Calculated properties

Na₂TlGa₃I₆ (C2/m) by r2SCAN+rVV10 -> volume per atom 35.5 Å3/atom